Simulation summary

[r2SCAN+rVV10] orthorhombic PdF4(110) on a hexagonal MoS2(0001) substrate, coincidence cell 2: work of separation per unit area = 0.471 J/m^2, shortest interfacial contact distance = 2.67 Å, dipole potential step across the interface = 3.23 eV
[r2SCAN+rVV10] hexagonal Zr5Si3(10-10) on a full-Heusler Co2FeAl(110) substrate: work of separation per unit area = 3.98 J/m^2, shortest interfacial contact distance = 2.39 Å, contact potential difference (CPD) = -0.426 eV
[r2SCAN+rVV10] spinel-structured MgGa2O4(001)–Fe(110) interface (remark: this method failed a lab check: a work of adhesion's change between two substrates): interface separation energy = 1.25 J/m^2, adhesion energy Wad (capped at twice the metal's surface energy) = 1.25 J/m^2, wetting angle θ = 124 degrees
[r2SCAN+rVV10] MgCu2-type NdPt2(100) on a rock-salt ThGe(100) substrate: work of separation per unit area = 2.50 J/m^2, shortest interfacial contact distance = 2.53 Å, contact potential difference (CPD) = 0.45 eV